First-principles data

r²SCAN+D4 gives Br3ClSe [I-43m, #217] a volume of the conventional unit cell of 1210 Å³, a number of formula units Z of 8 and a volume per atom of 30.26 Å³.
PET-OMat-S (machine-learned potential) gives B2Ba2CdO6 [C2/m, #12] a conventional cell volume of 315.5 Å³ and a number of atoms in the cell of 22.
DFT-r2SCAN predicts that Sr3Al [Pnma] has a volume of the conventional unit cell of 699.5 Å³ and a number of atoms in the cell of 16.
DFT-r2SCAN gives CInZr2 MAX phase [P63/mmc, #194] a volume of the conventional unit cell of 147.3 Å³ and a number of atoms in the cell of 8.
DFT-r2SCAN predicts that ZrCoIr [Imma] has a unit cell volume (Z = 4) of 186.0 Å³.
DFT-r2SCAN predicts that KNbS2 [P63/mmc, #194] has a unit cell volume (8 atoms) of 161.3 Å³.
DFT-PBE predicts that O4RuTa [Cmmm, #65] has a unit cell volume (12 atoms) of 138.2 Å³.
vdW-DF-cx gives Pb4S4SeSn [R-3m, #166] a unit cell volume (hexagonal axes, Z = 3) of 779.3 Å³ and a volume per atom of 25.98 Å³.